| Crystal | Symmetry | Functional | Atomic volume [A^3/atom] |
|---|---|---|---|
| cubic As4Ge3 | I-43d | SG4 | 21 |
| monoclinic AsCdP | C2 | r²SCANh | 24 |
| tetragonal ordered Cd0.25Zn0.75S | P-4m2 | GGA-PBEsol | 20 |
| triclinic BrCl8Pu2 | P-1 | r²SCAN+rVV10 | 29 |